DFT results

film of Pa-3 SrN$_{2}$O$_{6}$ (100) on C2/m HgCdO$_{2}$ (11-1) by r2SCAN+rVV10 → W$_{sep}$ 0.41 J/m^2, shortest film–substrate distance 2.39 Å, potential step due to the interface dipole 0.54 eV
interface between W (110) and In$_{2}$O$_{3}$ (01−12) (corundum structure) by r2SCAN+rVV10 (remark: the interface didn't stay intact; this method failed a lab check: a work of adhesion's change between two substrates) → W$_{sep}$ 2.93 J/m^2, interfacial work of adhesion (bounded above by 2γ of the metal) 2.93 J/m^2, equilibrium wetting angle θ$_{eq}$ 105 deg
film of Pmc2$_{1}$ ScAlN$_{2}$ (010) [wurtzite (10-10)] on Amm2 KNbO$_{3}$ (010), lattice match 2 by r2SCAN+rVV10 → W$_{sep}$ 1.34 J/m^2, shortest film–substrate distance 1.88 Å, potential step due to the interface dipole -1.08 eV
film of P6$_{3}$mc MgTe (11-20) on Pm-3m SrTiO$_{3}$ (100) by r2SCAN+rVV10 → W$_{sep}$ 0.848 J/m^2, shortest film–substrate distance 2.14 Å, potential step due to the interface dipole 1.82 eV